* SnPbCs$_2$BrCl$_5$ (space group P4/mmm, No. 123): PET-OMAD-S (machine-learned potential) unit-cell volume (10 atoms) 352.1 Å³, volume per atom 35.21 Å³
* Co4NiCu (space group P3m1): SCAN unit-cell volume 63.70 Å³, number of atoms in the cell 6
* InCuIrZr (space group F-43m, No. 216): r2SCAN meta-GGA unit-cell volume 271.0 Å³, number of formula units Z 4
* Ga7N4As3 (space group R3m): GGA-PBE unit-cell volume (hexagonal axes, Z = 3) 692.7 Å³